crystal, space group, system, method, result
orthorhombic InMnLaSe3, Cmcm, -, r²SCAN + spin-orbit coupling, magnetic anisotropy constant 0.093 MJ/m³; magnetic anisotropy energy 0.10 meV per magnetic atom
Zn3S2Te, P63mc, -, SevenNet-l3i5 (machine-learned potential), bulk modulus 56 GPa
tetragonal Ag6SrAs2, P4/mmm, -, r2SCAN, elastic constant (C11) 107 GPa; elastic constant (C12) 41.4 GPa; elastic constant (C13) 66.0 GPa; elastic constant (C33) 104 GPa; elastic constant (C44) 23.0 GPa; elastic constant (C66) 24.4 GPa
TiTaV2O6, P1, -, r²SCAN+U, "electrons per atom (filled shells, Ti 3d) 2.2; band centre from the valence band top (filled shells, Ti 3d) -3.36 eV; electrons per atom (filled shells, Ta 5d) 2.4; band centre from the valence band top (filled shells, Ta 5d) -6.65 eV; electrons per atom (filled shells, V 3d) 3.4; band centre from the valence band top (filled shells, V 3d) -1.49 eV"
Mg3CdO4, Pmmm, -, r2SCAN, strongest infrared line 259 cm-1; strongest infrared line's intensity 1296 km/mol; total infrared intensity 4951 km/mol; highest polar longitudinal frequency 667 cm-1
hexagonal Sn2Pd4YCa, P-6m2, -, r2SCAN, shear modulus 39.3 GPa; Young's modulus 103 GPa; Poisson ratio 0.31; density 8.05 g/cm³; hydrostatic bulk modulus 86.9 GPa; universal anisotropy index 0.25
Fm-3m Pd(110) on R-3m SrNiF6(11-20), -, -, r²SCAN+rVV10, shortest distance across 2.07 Å; interface dipole -2.63 eV
(100) tetragonal TiSc4N4 surface, I4/m, 13.9 Å film, HSE06, theoretical band gap 0.0 eV
orthorhombic calcium metavanadate, C222, -, r²SCAN shifted to the HSE06 gap, refractive index at long wavelengths 2.03; electronic permittivity 4.12; refractive index at 589 nm 2.10; birefringence at long wavelengths 0.080; birefringence at 589 nm 0.087; Abbe number 22
HgCd7Te8, F-43m, "Cd vacancy, site 24g at 0.0 0.25 0.25, in the growth that favours it most", r²SCAN+rVV10 with HSE06 band edges, formation energy with Fermi level in mid gap 1.13 eV
monoclinic TeAsI, P2_1/m, "freestanding sheet, 2 layers", MACE-MPA-0+D3(BJ) (machine-learned potential), cleavage energy 0.4 J/m2
Nb4VNi4P4, I4/m, -, r2SCAN, elastic constant (C16) 0.1 GPa